According to r2SCAN meta-GGA, Ag2RaSiS4 (space group I222, no. 23) has a unit-cell volume of 385.8 Å³ and a number of formula units Z of 2.